1. orthorhombic ScTe2 (Immm, No. 71): r²SCAN+rVV10 CIELAB lightness 67, a* coordinate in CIELAB color space 1, CIELAB b* (+ yellow, − blue) -6, metric chroma C*_ab 6
2. Ca4NiGa3 (Pmm2): DFT (r2SCAN) CIELAB lightness 78, a* coordinate in CIELAB color space 5, CIELAB b* (+ yellow, − blue) 3, metric chroma C*_ab 6
3. trigonal BaCaGa2Al2 (P-3m1, No. 164): DFT (r2SCAN) CIELAB lightness 67, a* coordinate in CIELAB color space 11, CIELAB b* (+ yellow, − blue) -6, metric chroma C*_ab 12
4. monoclinic Ba5LaS6 (C2/m, No. 12): r²SCAN+rVV10 CIELAB lightness 39, a* coordinate in CIELAB color space -2, CIELAB b* (+ yellow, − blue) -10, metric chroma C*_ab 10